Sn5Se7 in C2/m, No. 12 | HSE06 with spin–orbit coupling | undoped Seebeck coefficient (best conducting, 600 K): 15 μV/K | undoped Seebeck coefficient (best conducting, 900 K): 26 μV/K
Sr2MgBi2 in Cmc2_1, No. 36 | r2SCAN with spin–orbit coupling (remark: The undoped crystal's own electrons and holes change the coefficient by 10 μV/K or more up to 10¹⁸ per cm³ at 600 K and up to 10¹⁹ at 900 K, and the second set's often at heavier doping and lower temperature too. Those values hang on the gap, and on giving electrons and holes the same relaxation time. r2SCAN usually makes a gap too narrow. HSE06 gives these bands a gap of 0.47 eV) | undoped Seebeck coefficient (a, 300 K): -630 μV/K | undoped Seebeck coefficient (a, 600 K): -330 μV/K | undoped Seebeck coefficient (a, 900 K): -241 μV/K | undoped Seebeck coefficient (b, 600 K): 75 μV/K | undoped Seebeck coefficient (b, 900 K): 89 μV/K
BaIn2P2 in P2_1/m, No. 11 | r2SCAN with spin–orbit coupling (remark: The undoped crystal's own electrons and holes change the coefficient by 10 μV/K or more up to 10¹⁹ per cm³ at 900 K, and the second set's often at heavier doping and lower temperature too. Those values hang on the gap, and on giving electrons and holes the same relaxation time. r2SCAN usually makes a gap too narrow. HSE06 gives these bands a gap of 0.96 eV) | undoped Seebeck coefficient (600 K): -255 μV/K | undoped Seebeck coefficient (900 K): -161 μV/K
La2Ag2O2TeSe in P4mm, No. 99 | r2SCAN with spin–orbit coupling | undoped Seebeck coefficient (a, 900 K): -101 μV/K | undoped Seebeck coefficient (c, 900 K): -752 μV/K